Computed values

DFT-LDA run on Co3Ni [P4/mmm, No. 123] finished: spin-orbit-induced magnetic anisotropy energy (positive for an easy axis) = 0.003 meV atom⁻¹, magnetocrystalline anisotropy energy density (positive for an easy axis) = 0.044 MJ/m³, atomic orbital magnetic moment (most magnetic element) = 0.070 μ_B, Voigt-Reuss-Hill Poisson ratio ν_VRH = 0.294, longitudinal wave velocity of the polycrystalline aggregate = 6.712 km/s, isotropic aggregate VS = 3.626 km/s